Simulation summary

orthorhombic ordered Mg0.4Zn0.6O (Imm2), -4.5% biaxial strain in the (001) plane, other dimensions held / r²SCAN / energy relative to the unstrained cell: 49.74 meV/atom / mean in-plane stress, positive in tension: -16.25 GPa
spinel Rh2CoS4 / r²SCAN / shear modulus: 52 GPa / Young's modulus: 133 GPa
hexagonal GaCoEr3S7 (P6_3) / r²SCAN / volume: 20 Å³/atom
tetragonal Al2Pd3Ti (P4/mmm) / r²SCAN / field gradient Vzz (Ti): 0.96 ×10²¹ V/m² / field gradient's asymmetry (Ti): 0.00 / quadrupole coupling size (Ti): 5.74 MHz / highest NQR line (Ti): 1.23 MHz / field gradient Vzz (Al): 0.13 ×10²¹ V/m² / field gradient's asymmetry (Al): 0.00